## L21 Pd$_{2}$MnSb
r2SCAN results
energy above hull: 40 meV/atom
cohesive energy: 3.94 eV/atom
states at Fermi level: 0.32 per eV per atom
unenhanced Sommerfeld coefficient: 3.08 mJ/(mol K²)
density: 9.69 g/cm³
formation energy with spin-orbit coupling: -0.438 eV/atom

## Ca$_{2}$Pd$_{3}$P (R$\bar{3}$m)
r2SCAN results
energy above hull: 114 meV/atom
cohesive energy: 4.12 eV/atom
states at Fermi level: 0.44 per eV per atom
unenhanced Sommerfeld coefficient: 6.24 mJ/(mol K²)
density: 6.64 g/cm³

## Nb$_{2}$Ni$_{9}$Cu (P4/mmm)
r2SCAN results
energy above hull: 22 meV/atom
cohesive energy: 5.05 eV/atom
states at Fermi level: 0.43 per eV per atom
unenhanced Sommerfeld coefficient: 12.2 mJ/(mol K²)
density: 9.28 g/cm³

## FePt$_{4}$Ag (P4/mmm)
r2SCAN results
energy above hull: 76 meV/atom
cohesive energy: 5.19 eV/atom
states at Fermi level: 0.59 per eV per atom
unenhanced Sommerfeld coefficient: 8.34 mJ/(mol K²)
density: 17.28 g/cm³
formation energy with spin-orbit coupling: -0.134 eV/atom

## Fe4Co2SnSi (P-4m2)
r2SCAN results
energy above hull: 136 meV/atom
cohesive energy: 4.60 eV/atom
states at Fermi level: 0.64 per eV per atom
unenhanced Sommerfeld coefficient: 12.00 mJ/(mol K²)
density: 8.38 g/cm³
formation energy with spin-orbit coupling: -0.092 eV/atom

## Np6PuN12 (R-3)
r2SCAN results
energy above hull: 20 meV/atom
cohesive energy: 5.96 eV/atom
states at Fermi level: 0.26 per eV per atom
unenhanced Sommerfeld coefficient: 11.4 mJ/(mol K²)
density: 11.67 g/cm³

## Ta$_{2}$VRh (P4/mmm)
r2SCAN results
energy above hull: 36 meV/atom
cohesive energy: 6.84 eV/atom
states at Fermi level: 0.78 per eV per atom
unenhanced Sommerfeld coefficient: 7.36 mJ/(mol K²)
density: 13.68 g/cm³
formation energy with spin-orbit coupling: -0.337 eV/atom

## La$_{2}$Fe$_{12}$P$_{7}$ (Pm)
r2SCAN results
energy above hull: 91 meV/atom
cohesive energy: 4.67 eV/atom
states at Fermi level: 0.47 per eV per atom
unenhanced Sommerfeld coefficient: 23.5 mJ/(mol K²)
density: 6.75 g/cm³

## NbPt$_{3}$ (P2$_{1}$/m)
r2SCAN results
energy above hull: 0.0 meV/atom
cohesive energy: 6.59 eV/atom
states at Fermi level: 0.40 per eV per atom
unenhanced Sommerfeld coefficient: 3.80 mJ/(mol K²)
density: 17.99 g/cm³
formation energy with spin-orbit coupling: -0.701 eV/atom

## Ti$_{12}$In$_{3}$Ge (Pmmm)
r2SCAN results
energy above hull: 32 meV/atom
cohesive energy: 4.45 eV/atom
states at Fermi level: 0.92 per eV per atom
unenhanced Sommerfeld coefficient: 34.9 mJ/(mol K²)
density: 5.84 g/cm³

## Ag$_{6}$ZnAl$_{5}$ (C2/m)
r2SCAN results
energy above hull: 38 meV/atom
cohesive energy: 3.06 eV/atom
states at Fermi level: 0.23 per eV per atom
unenhanced Sommerfeld coefficient: 6.5 mJ/(mol K²)
density: 7.27 g/cm³

## Cs3CeCu2Br9 (P-3m1)
r2SCAN+rVV10 results
energy above hull: 22 meV/atom
cohesive energy: 3.44 eV/atom
states at Fermi level: 0.67 per eV per atom
unenhanced Sommerfeld coefficient: 23.6 mJ/(mol K²)
density: 4.83 g/cm³

## VMn4Ni15 (P4/mmm)
r2SCAN results
energy above hull: 4 meV/atom
cohesive energy: 4.57 eV/atom
states at Fermi level: 0.48 per eV per atom
unenhanced Sommerfeld coefficient: 22.6 mJ/(mol K²)
density: 8.60 g/cm³

## BaMgAg$_{2}$Zn (Imm2)
r2SCAN results
energy above hull: 67 meV/atom
cohesive energy: 2.37 eV/atom
states at Fermi level: 0.42 per eV per atom
unenhanced Sommerfeld coefficient: 4.95 mJ/(mol K²)
density: 5.97 g/cm³

## Tl2AgCuF8 (P-1)
r2SCAN+U results
energy above hull: 74 meV/atom
states at Fermi level: 0.11 per eV per atom
unenhanced Sommerfeld coefficient: 3.0 mJ/(mol K²)
density: 7.09 g/cm³
formation energy with spin-orbit coupling: -1.762 eV/atom

## Sc2Au4ZnSn (R-3m)
r2SCAN results
energy above hull: 81 meV/atom
cohesive energy: 3.93 eV/atom
states at Fermi level: 0.44 per eV per atom
unenhanced Sommerfeld coefficient: 8.24 mJ/(mol K²)
density: 11.94 g/cm³
formation energy with spin-orbit coupling: -0.636 eV/atom

## Ti$_{3}$Mo$_{2}$Si$_{3}$ (Amm2)
r2SCAN results
energy above hull: 93 meV/atom
cohesive energy: 5.54 eV/atom
states at Fermi level: 0.59 per eV per atom
unenhanced Sommerfeld coefficient: 11.12 mJ/(mol K²)
density: 5.91 g/cm³

## Na$_{5}$Sr$_{3}$ (P4/mmm)
r2SCAN results
energy above hull: 15 meV/atom
cohesive energy: 1.34 eV/atom
states at Fermi level: 0.78 per eV per atom
unenhanced Sommerfeld coefficient: 14.64 mJ/(mol K²)
density: 1.75 g/cm³

## Sc$_{3}$MgNi$_{8}$ (R3m)
r2SCAN results
energy above hull: 1 meV/atom
cohesive energy: 4.68 eV/atom
states at Fermi level: 0.58 per eV per atom
unenhanced Sommerfeld coefficient: 16.6 mJ/(mol K²)
density: 6.59 g/cm³

## BaMgZnAl2 (Imm2)
r2SCAN results
energy above hull: 18 meV/atom
cohesive energy: 2.71 eV/atom
states at Fermi level: 0.42 per eV per atom
unenhanced Sommerfeld coefficient: 4.90 mJ/(mol K²)
density: 3.80 g/cm³

## Pt3GaB (P21/m)
r2SCAN results
energy above hull: 97 meV/atom
cohesive energy: 5.57 eV/atom
states at Fermi level: 0.23 per eV per atom
unenhanced Sommerfeld coefficient: 2.70 mJ/(mol K²)
density: 15.67 g/cm³
formation energy with spin-orbit coupling: -0.319 eV/atom

## CaPtP (Pmc2$_{1}$)
r2SCAN results
energy above hull: 0.0 meV/atom
cohesive energy: 5.01 eV/atom
states at Fermi level: 0.05 per eV per atom
unenhanced Sommerfeld coefficient: 0.36 mJ/(mol K²)
density: 7.47 g/cm³
formation energy with spin-orbit coupling: -1.272 eV/atom

## CrSe2 (P-3m1)
r2SCAN+rVV10 results
energy above hull: 43 meV/atom
cohesive energy: 3.70 eV/atom
states at Fermi level: 0.49 per eV per atom
unenhanced Sommerfeld coefficient: 3.48 mJ/(mol K²)
density: 5.74 g/cm³

## MnIr$_{2}$Al$_{4}$ (R$\bar{3}$m)
r2SCAN results
energy above hull: 0.0 meV/atom
cohesive energy: 5.40 eV/atom
states at Fermi level: 0.26 per eV per atom
unenhanced Sommerfeld coefficient: 4.20 mJ/(mol K²)
density: 8.71 g/cm³
formation energy with spin-orbit coupling: -0.839 eV/atom

## Ca2NbPt4Ge3 (P-4m2)
r2SCAN results
energy above hull: 55 meV/atom
cohesive energy: 5.30 eV/atom
states at Fermi level: 0.69 per eV per atom
unenhanced Sommerfeld coefficient: 16.4 mJ/(mol K²)
density: 10.33 g/cm³
formation energy with spin-orbit coupling: -0.796 eV/atom

## ZrMo$_{2}$Mn$_{9}$ (Cm)
r2SCAN results
energy above hull: 157 meV/atom
cohesive energy: 3.72 eV/atom
states at Fermi level: 0.64 per eV per atom
unenhanced Sommerfeld coefficient: 18.2 mJ/(mol K²)
density: 7.59 g/cm³

## Ti$_{4}$InC$_{2}$ (R$\bar{3}$m)
r2SCAN results
energy above hull: 43 meV/atom
cohesive energy: 5.93 eV/atom
states at Fermi level: 0.49 per eV per atom
unenhanced Sommerfeld coefficient: 8.19 mJ/(mol K²)
density: 5.50 g/cm³

## BaPd$_{5}$Ga$_{2}$ (Immm)
r2SCAN results
energy above hull: 27 meV/atom
cohesive energy: 4.18 eV/atom
states at Fermi level: 0.27 per eV per atom
unenhanced Sommerfeld coefficient: 5.20 mJ/(mol K²)
density: 9.06 g/cm³

## Ni$_{5}$CuGa$_{6}$ (Cmmm)
r2SCAN results
energy above hull: 73 meV/atom
cohesive energy: 3.99 eV/atom
states at Fermi level: 0.34 per eV per atom
unenhanced Sommerfeld coefficient: 9.7 mJ/(mol K²)
density: 8.87 g/cm³

## LaPd2Ga5 (Immm)
r2SCAN results
energy above hull: 54 meV/atom
cohesive energy: 3.93 eV/atom
states at Fermi level: 0.29 per eV per atom
unenhanced Sommerfeld coefficient: 5.44 mJ/(mol K²)
density: 7.87 g/cm³

## V$_{2}$NiAu (P4/mmm)
r2SCAN results
energy above hull: 75 meV/atom
cohesive energy: 4.46 eV/atom
states at Fermi level: 0.95 per eV per atom
unenhanced Sommerfeld coefficient: 8.96 mJ/(mol K²)
density: 10.88 g/cm³
formation energy with spin-orbit coupling: -0.138 eV/atom

## VCrB$_{2}$ (Amm2)
r2SCAN results
energy above hull: 1 meV/atom
cohesive energy: 5.80 eV/atom
states at Fermi level: 0.55 per eV per atom
unenhanced Sommerfeld coefficient: 5.16 mJ/(mol K²)
density: 6.03 g/cm³